Calculated properties

Formula  Symmetry  Case  Theory  Remark  Result
V2Ni6Ru  C2/m  -  r2SCAN  -  energy above hull 45 meV/atom; cohesive energy 4.99 eV/atom; states at Fermi level 0.96 per eV per atom; unenhanced Sommerfeld coefficient 20.43 mJ/(mol K²); density 9.09 g/cm³
MgCu5Zn2  P4/mmm  -  r2SCAN  -  energy above hull 55 meV/atom; cohesive energy 3.08 eV/atom; states at Fermi level 0.27 per eV per atom; unenhanced Sommerfeld coefficient 5.20 mJ/(mol K²); density 7.71 g/cm³
AgGeF6  P-1  -  r2SCAN  -  isochoric heat capacity (50 K) 37.6 J/(mol K); isochoric heat capacity (100 K) 80.0 J/(mol K); isochoric heat capacity (200 K) 136.0 J/(mol K); isochoric heat capacity (298 K) 163.2 J/(mol K); isochoric heat capacity (600 K) 188.8 J/(mol K); isochoric heat capacity (1000 K) 195.2 J/(mol K)
glassy Ge16Se75S9  -  -  r2SCAN+rVV10  a learned potential made the glass  vibrational entropy at 300 K 4.94 k_B per atom; zero-point energy 28.4 meV/atom
Sr3Ag4Sn2  C2/m  -  r2SCAN  -  energy above hull 68 meV/atom; cohesive energy 3.01 eV/atom; states at Fermi level 0.59 per eV per atom; unenhanced Sommerfeld coefficient 12.51 mJ/(mol K²); density 6.25 g/cm³; formation energy with spin-orbit coupling -0.414 eV/atom
Ni5Pt  Amm2  -  r2SCAN  -  energy above hull 81 meV/atom; cohesive energy 4.80 eV/atom; states at Fermi level 1.27 per eV per atom; unenhanced Sommerfeld coefficient 17.94 mJ/(mol K²); density 11.71 g/cm³; formation energy with spin-orbit coupling 0.021 eV/atom
La2CuZnAs2O2  P-4m2  -  r2SCAN  -  vibrational entropy (50 K) 32.0 J/(mol K); vibrational entropy (100 K) 93.6 J/(mol K); vibrational entropy (200 K) 193.6 J/(mol K); vibrational entropy (298 K) 263.2 J/(mol K); vibrational entropy (600 K) 395.2 J/(mol K); vibrational entropy (1000 K) 496.0 J/(mol K)
Nd2RhSi3  P6/mmm  -  r2SCAN  -  isochoric heat capacity (50 K) 39.6 J/(mol K); isochoric heat capacity (100 K) 84.0 J/(mol K); isochoric heat capacity (200 K) 122.4 J/(mol K); isochoric heat capacity (298 K) 135.6 J/(mol K); isochoric heat capacity (600 K) 145.8 J/(mol K); isochoric heat capacity (1000 K) 148.2 J/(mol K)
MgFe4B4  P42/n  -  r2SCAN  -  energy above hull 82 meV/atom; cohesive energy 5.17 eV/atom; states at Fermi level 0.19 per eV per atom; unenhanced Sommerfeld coefficient 4.14 mJ/(mol K²); density 5.36 g/cm³
CoNiSn  F-43m  -  PBEsol+DMFT  not the ground state  electronic heat capacity coefficient γ 14.967 mJ/(mol K²)
glassy Si45C18N21H16 (at.%, density 2.093 g/cm³)  -  -  r2SCAN+rVV10  a learned potential made the glass  vibrational entropy at 300 K 1.30 k_B per atom; zero-point energy 119 meV/atom
NiIrSe4  P2/m  -  r2SCAN+rVV10  -  energy above hull 30 meV/atom; cohesive energy 4.24 eV/atom; states at Fermi level 0.33 per eV per atom; unenhanced Sommerfeld coefficient 4.74 mJ/(mol K²); density 8.26 g/cm³; formation energy with spin-orbit coupling -0.351 eV/atom
Y2TiPt3Ga4  P-4m2  -  r2SCAN  -  energy above hull 95 meV/atom; cohesive energy 5.08 eV/atom; states at Fermi level 0.62 per eV per atom; unenhanced Sommerfeld coefficient 14.7 mJ/(mol K²); density 9.78 g/cm³; formation energy with spin-orbit coupling -0.938 eV/atom
Ca8Pt2Ge  Cm  -  r2SCAN  -  energy above hull 107 meV/atom; cohesive energy 3.46 eV/atom; states at Fermi level 0.48 per eV per atom; unenhanced Sommerfeld coefficient 12.3 mJ/(mol K²); density 3.93 g/cm³; formation energy with spin-orbit coupling -0.546 eV/atom
Ta4NiCo  I422  -  PBEsol+DMFT  -  electronic heat capacity coefficient γ 14.652 mJ/(mol K²)
Ni4Ag  R-3m  on the lattice of Pd4Ag  PBEsol+DMFT  -  electronic heat capacity coefficient γ 179.90 mJ/(mol K²)